First-principles data

According to GGA-PBEsol, V₉Te₇Se in P1 has a cell volume (Z = 1) of 330.9 Å³.